First-principles data

Formula & Symmetry & Functional & Result \\
\hline
InSb3N2As2 & P3m1, No. 156 & PET-MAD-S 1.6 (machine-learned potential) & cell volume (8 atoms) 220.4 Å³; volume per atom 27.54 Å³ \\
Fe2Rh6AlGa3 & I4mm, No. 107 & DFT-r2SCAN & cell volume 321.7 Å³; number of atoms in the cell 24 \\
BaMg2P2 & I4/mmm & DFT-PBEsol & cell volume (Z = 2) 232.8 Å³; volume per atom 23.28 Å³ \\
CdSeO4 & Cmcm & optPBE-vdW & cell volume (24 atoms) 357.7 Å³ \\
SrNpF6 & P21/m & DFT-r2SCAN & cell volume 219.2 Å³; number of atoms in the cell 16 \\
WFe4B2P & I4/mcm, No. 140 & DFT-r2SCAN & cell volume 336.3 Å³; number of atoms in the cell 32; volume per atom 10.51 Å³ \\
BiTe2Br4 & P-1, No. 2 & DFT (LDA) & cell volume (Z = 2) 466.0 Å³ \\
ordered Ge0.5Si0.5Te & R3m, No. 160 & DFT-r2SCAN & cell volume (hexagonal axes) 321.6 Å³; number of atoms in the cell 12; volume per atom 26.80 Å³ \\
LaScTa2O8 & Cm, No. 8 & MACE-MPA-0 (machine-learned potential) & cell volume (24 atoms) 333.4 Å³ \\
AlSb & F-43m & AM05 & cell volume 237.4 Å³; number of formula units Z 4; volume per atom 29.67 Å³ \\
CsK3 & Fm-3m, No. 225 & PW91 & cell volume 1302 Å³; number of formula units Z 4 \\
RbKAu2 & R-3m, No. 166 & DFT-r2SCAN & cell volume (hexagonal axes) 472.4 Å³; number of formula units Z 3 \\
NaLiTiO3 & C2, No. 5 & DFT-HSE06 & cell volume 242.2 Å³; number of formula units Z 4 \\
gamma2-CoZn13 & - & DFT-PBEsol & cell volume (28 atoms) 381.8 Å³ \\
BaThZn4Si4 & P4/mmm & r2SCAN+rVV10 & cell volume (10 atoms) 198.9 Å³; volume per atom 19.89 Å³ \\
Mn2PAs & Pmn21, No. 31 & MACE-MPA-0 (machine-learned potential) & cell volume 103.5 Å³; number of formula units Z 2; volume per atom 12.93 Å³ \\
TaNbAsBi & Cm, No. 8 & DFT-r2SCAN & cell volume 322.2 Å³; number of atoms in the cell 16 \\
AgCuMgSiSe4 & I-4, No. 82 & optPBE-vdW & cell volume 391.4 Å³; number of formula units Z 2 \\
Sc5Mg3 & Cmmm, No. 65 & DFT-r2SCAN & cell volume 382.2 Å³; number of atoms in the cell 16 \\
Sr4Hf3TiO12 & P-1, No. 2 & DFT-r2SCAN & cell volume 264.6 Å³; number of formula units Z 1 \\
Al2B3P4N & R3m & r2SCAN+SOC & cell volume (hexagonal axes, 30 atoms) 416.0 Å³ \\
trirutile Bi2MgO6 & - & r2SCANh & cell volume (Z = 2) 225.5 Å³; volume per atom 12.53 Å³ \\
KAuS & Pnma, No. 62 & DFT-r2SCAN & cell volume (Z = 4) 372.6 Å³ \\
SeS5 & C2 & DFT (LDA) & cell volume (Z = 2) 257.0 Å³ \\
Sr2ZnH6 & I4/mmm, No. 139 & DFT-r2SCAN & cell volume (18 atoms) 211.0 Å³ \\
Hf2Ge & I4/mcm, No. 140 & r2SCAN+rVV10 & cell volume (Z = 4) 228.1 Å³ \\
MgGa2Se3Te & P1, No. 1 & DFT-r2SCAN & cell volume 191.6 Å³; number of atoms in the cell 7 \\
anti-La2O3-type Mg3Sb2 & - & PET-OMat-S (machine-learned potential) & cell volume (Z = 1) 132.7 Å³ \\
Cu2Ti2O5 & P-1, No. 2 & DFT-r2SCAN & cell volume (9 atoms) 141.1 Å³ \\
Ca2Mg2Cd & I4/mmm & DFT-PBEsol & cell volume (10 atoms) 272.6 Å³ \\
GeSe2 & Ibam, No. 72 & PBE+D3(BJ) & cell volume (12 atoms) 337.2 Å³ \\
CsIrO4 & Pbcm & DFT-r2SCAN & cell volume 368.9 Å³; number of atoms in the cell 24; volume per atom 15.37 Å³ \\